{"compound": "NaCu4As2", "space_group": "R-3m", "method": "DFT-r2SCAN", "calculated density [g/cm^3]": 6.24, "energy relative to the most stable decomposition products [meV atom⁻¹]": 1, "total DOS at the Fermi energy [per eV per atom]": 0.27}
{"compound": "CaCoSi", "space_group": "P4/nmm", "method": "DFT-r2SCAN", "calculated density [g/cm^3]": 3.86, "energy relative to the most stable decomposition products [meV atom⁻¹]": 8, "cohesive energy of the solid [eV per atom]": 4.30, "total DOS at the Fermi energy [per eV per atom]": 0.43}
{"compound": "Ti2NiAs", "space_group": "R3m", "method": "DFT-PBE", "calculated density [g/cm^3]": 5.95, "energy relative to the most stable decomposition products [meV atom⁻¹]": 407, "cohesive energy of the solid [eV per atom]": 4.92, "total DOS at the Fermi energy [per eV per atom]": 0.47}
{"compound": "NaRh6Zn4Sn", "space_group": "I4/mmm", "method": "DFT-r2SCAN", "calculated density [g/cm^3]": 9.98, "cohesive energy of the solid [eV per atom]": 3.93, "total DOS at the Fermi energy [per eV per atom]": 0.453}
{"compound": "Hf2TiIr5B2", "space_group": "P4/mbm", "method": "DFT-PBE", "calculated density [g/cm^3]": 16.36, "cohesive energy of the solid [eV per atom]": 7.55, "total DOS at the Fermi energy [per eV per atom]": 0.38}
{"compound": "HgXe3", "space_group": "P63/mmc", "method": "r2SCAN+D4", "calculated density [g/cm^3]": 3.29, "energy relative to the most stable decomposition products [meV atom⁻¹]": 136}
{"compound": "Fe2WO6", "space_group": "P42/mnm", "method": "DFT-r2SCAN", "calculated density [g/cm^3]": 6.81, "energy relative to the most stable decomposition products [meV atom⁻¹]": 30, "cohesive energy of the solid [eV per atom]": 5.75}
{"compound": "PtTh2Cl2", "space_group": "P-3m1", "method": "r2SCAN+rVV10", "calculated density [g/cm^3]": 8.52, "cohesive energy of the solid [eV per atom]": 6.06, "total DOS at the Fermi energy [per eV per atom]": 0.464}
{"compound": "NaLiTiSe3", "space_group": "Cm", "method": "DFT-r2SCAN", "calculated density [g/cm^3]": 3.97, "energy relative to the most stable decomposition products [meV atom⁻¹]": 28, "cohesive energy of the solid [eV per atom]": 3.82}
{"compound": "Sr10Mn7Re8O44", "space_group": "P-3", "method": "r2SCAN+U", "calculated density [g/cm^3]": 5.85, "energy relative to the most stable decomposition products [meV atom⁻¹]": 38, "total DOS at the Fermi energy [per eV per atom]": 0.12}
{"compound": "SrN2", "space_group": "I4/mmm", "method": "BEEF-vdW", "calculated density [g/cm^3]": 4.07, "total DOS at the Fermi energy [per eV per atom]": 0.53}
{"compound": "MoTa2C3", "space_group": "P-3m1", "method": "DFT-PBEsol", "calculated density [g/cm^3]": 12.80, "average nearest-neighbour interatomic distance [Å]": 2.198, "a-axis length [Å]": 3.118, "c lattice constant [Å]": 7.613, "average distance from the Mo site to its 6 nearest neighbors [Å]": 2.190}
{"compound": "CoCl2·2H2O", "space_group": "Immm", "method": "DFT-PBE", "calculated density [g/cm^3]": 2.27, "energy relative to the most stable decomposition products [meV atom⁻¹]": 18, "cohesive energy of the solid [eV per atom]": 3.46, "observed": "CoCl2(H2O)2 (C2/m): density 2.477 g/cm³ (298 K, specific gravity 25/25 C)"}
{"compound": "PtRh2O4", "space_group": "P2/m", "method": "DFT-r2SCAN", "calculated density [g/cm^3]": 9.78, "energy relative to the most stable decomposition products [meV atom⁻¹]": 90, "cohesive energy of the solid [eV per atom]": 4.72, "total DOS at the Fermi energy [per eV per atom]": 0.50}
{"compound": "Ta3MoN4", "space_group": "P-6m2", "method": "DFT-PBE", "calculated density [g/cm^3]": 13.43, "energy relative to the most stable decomposition products [meV atom⁻¹]": 40, "cohesive energy of the solid [eV per atom]": 7.40, "total DOS at the Fermi energy [per eV per atom]": 0.43}
{"compound": "PbNiF6", "space_group": "R-3", "method": "DFT-PBE", "calculated density [g/cm^3]": 4.90, "energy relative to the most stable decomposition products [meV atom⁻¹]": 1, "cohesive energy of the solid [eV per atom]": 3.68}
{"compound": "W2Co3Si", "space_group": "P63/mmc", "method": "DFT-r2SCAN", "calculated density [g/cm^3]": 13.40, "cohesive energy of the solid [eV per atom]": 5.97, "total DOS at the Fermi energy [per eV per atom]": 0.89}
{"compound": "CsAgPdBr6", "space_group": "F-43m", "method": "r2SCAN+rVV10", "calculated density [g/cm^3]": 4.78, "cohesive energy of the solid [eV per atom]": 2.60, "total DOS at the Fermi energy [per eV per atom]": 0.35}
{"compound": "Hg3O(BF4)F3", "space_group": "P3", "method": "r2SCAN+rVV10", "calculated density [g/cm^3]": 5.62, "energy relative to the most stable decomposition products [meV atom⁻¹]": 47, "cohesive energy of the solid [eV per atom]": 3.36}
{"compound": "VMoCSi", "space_group": "P3m1", "method": "DFT-PBEsol", "calculated density [g/cm^3]": 6.648, "average nearest-neighbour interatomic distance [Å]": 2.223, "a-axis length [Å]": 2.855, "c lattice constant [Å]": 6.619, "average distance from the V site to its 3 nearest neighbors [Å]": 2.098}
{"compound": "Na7LiGe2O8", "space_group": "P-1", "method": "DFT-r2SCAN", "calculated density [g/cm^3]": 3.15, "energy relative to the most stable decomposition products [meV atom⁻¹]": 8, "cohesive energy of the solid [eV per atom]": 4.10}
{"compound": "Bi2GaAlO6", "space_group": "R3", "method": "r2SCAN+rVV10", "calculated density [g/cm^3]": 8.83, "energy relative to the most stable decomposition products [meV atom⁻¹]": 35, "cohesive energy of the solid [eV per atom]": 4.90}
{"compound": "NaFe2O4", "space_group": "P-1", "method": "r2SCAN+U+rVV10", "calculated density [g/cm^3]": 3.96, "energy relative to the most stable decomposition products [meV atom⁻¹]": 79}
{"compound": "(NO)(BF4)", "space_group": "Cm", "method": "optB86b-vdW", "calculated density [g/cm^3]": 2.12, "energy relative to the most stable decomposition products [meV atom⁻¹]": -50, "observed": "(NO)(BF4) (orthorhombic, Pnma): density 2.185 g/cm³"}